SevenNet-l3i5 (machine-learned potential) gives Fe8Co3Ni in C2/m (remark: doubtful: the cell and its end members may not have kept one structure) an energy relative to the composition-weighted average of Fe2Co and Fe2Ni in their I4/mmm forms of 7.850 meV atom⁻¹.